demartinite (potassium fluorosilicate), (10-10) surface, half a layer of K termination above F, from the bulk band edges / HSE / surface EA -1.13 eV
Ba3Al2As4 (Pnma), (001) surface, ending in Ba over As, from the bulk band edges / HSE / surface EA 1.39 eV
HfTi2Pd4Sb4 (I-42m), (101) surface, ending in half a plane of Sb over Pd, from the bulk band edges / r²SCAN / surface EA 3.91 eV
B1 strontium sulphide, (210) surface, half a layer of SrS termination above SrS, from the bulk band edges / HSE / surface EA 1.78 eV
La2MgO4 (Cmce, #64), (001) surface, half a layer of O termination above O, from the bulk band edges / HSE / surface EA 2.02 eV
MgN5O2P3Sr (P2_1/c, #14), (001) surface, P termination above 2 N, from the bulk band edges / HSE / surface EA 0.68 eV
In3AlAs4 (P-43m), (210) surface, ending in As over InAl, from the bulk band edges / r2SCAN+rVV10 / surface EA 4.28 eV
2H-MoSe2 (P63/mmc), (0001) surface, ending in Se over Mo, from the bulk band edges / HSE / surface EA 3.91 eV
CsYP2O7 (cesium yttrium pyrophosphate) (P2_1/c, #14), (001) surface, O termination above O and Cs, from the bulk band edges / HSE / surface EA 1.23 eV
Au2BaGeTe4 (I222, #23), (010) surface, film 15.9 angstroms in thickness / HSE / surface EA 4.55 eV
BaMo3O10 (barium trimolybdate) (P2_1/c, #14), (10-1) surface, 2 O termination above O, Mo, MoO, O, half a layer of O, Ba, O, Mo, 2 O, O, 2 O, O and Mo, pattern: 2 of 2 that end so, from the bulk band edges / r²SCAN / surface EA 5.97 eV
zircon-type holmium orthovanadate, (110) surface, 2 O termination above HoV, from the bulk band edges / r²SCAN (remark: 4f levels left out) / surface EA 4.90 eV
BaP2 (P21/c), (10-1) surface, ending in Ba over Ba and P, from the bulk band edges / r2SCAN+rVV10 / surface EA 2.40 eV
Ag3PSe4 (Pmn2_1, #31), (100) surface, film 11.8 angstroms in thickness / HSE / surface EA 3.83 eV
Ag2GeO3 (silver metagermanate) (Cmc2_1, #36), (100) surface, AgO termination above GeO, from the bulk band edges / r²SCAN / surface EA 5.48 eV
Bi3PS3 (P2_1/m, #11), (10-1) surface, S termination above S and Bi, from the bulk band edges / HSE / surface EA 4.87 eV